DFT results

CdPdCl4 [P21/c, #14] by r²SCAN+rVV10 => m*_DOS,h 5.1 mₑ, effective density of states in the valence band at 300 K 2.9e+20 per cm³, E(VB) − E(VB−1) 0.00 eV
CoSi(BO3)2 [R-3], at 600 K by r²SCAN+U => third-order anharmonic force in classically sampled thermal configurations as a percent of the harmonic force 15, percentage share of four-phonon interactions in the scattering of heat-conducting phonons 9, percentage contribution of tunneling to thermal conductivity 6
PaO2F [P3m1, #156] by DFT-r2SCAN => electric field gradient (EFG) V_zz at protactinium nuclei -17.9 ×10²¹ V/m², Pa quadrupolar asymmetry parameter η_Q 0.00, electric field gradient (EFG) V_zz at fluorine nuclei -2.32 ×10²¹ V/m², F quadrupolar asymmetry parameter η_Q 0.00
Fe4Al2GeSi [P1, #1], u: 6.8, double counting: fixed, bands: r2scan, kelvin: 600 by r²SCAN+DMFT at 600 K with U = 6.8 eV and a fixed double counting => magnetic-ion contribution to the states at the poorer edge of the DMFT gap (0 if there is no gap or a wide band sets it) 0.00 %
hexagonal La2O3 [P-3m1], F on O's site next to Zr on La's site by DFT-HSE06 => magnetic moment (q = +2) 0 μ_B, magnetic moment (q = +1) 1 μ_B, magnetic moment (q = 0) 0 μ_B
spinel MgV2O4 [Fd-3m, #227], (001) biaxial strain, ε = +1% by DFT-PBEsol (remark: not the ground state) => softest optical mode frequency at q = 0 (negative if unstable) -80.58 cm-1
In0.125Al0.5625Ga0.3125N/AlN on GaN(0001) by HSE06 + spin-orbit coupling => conduction-band edge of AlN above that of In0.125Al0.5625Ga0.3125N 1.108 eV, calculated bandgap of In0.125Al0.5625Ga0.3125N 3.778 eV, calculated bandgap of AlN 5.080 eV
B2PAs [Pmc21, #26], (001) biaxial strain, ε = +2.4% by rSCAN => energy difference ΔE with respect to the unstrained lattice 18.66 meV per atom, average in-plane stress (tensile positive) 9.494 GPa